Computed values

With r²SCAN, we obtain for GeMnO4 (P2/c) a fraction of the positive contribution to thermal expansion canceled by modes with negative Grüneisen parameters at 300 K (r2SCAN) of 0.00 % and a direction-averaged CLTE at 300 K (full QHA with r2SCAN) of 5.6 ×10⁻⁶ K⁻¹.
With r²SCAN, we obtain for CuNb3O8 (P2_1/c) a fraction of the positive contribution to thermal expansion canceled by modes with negative Grüneisen parameters at 300 K (r2SCAN) of 1 % and a direction-averaged CLTE at 300 K (full QHA with r2SCAN) of 10.4 ×10⁻⁶ K⁻¹.
Calculations on Co2FeGa (Fm-3m) with r²SCAN yield a fraction of the positive contribution to thermal expansion canceled by modes with negative Grüneisen parameters at 300 K (r2SCAN) of 0.00 % and a direction-averaged CLTE at 300 K (full QHA with r2SCAN) of 11.2 ×10⁻⁶ K⁻¹.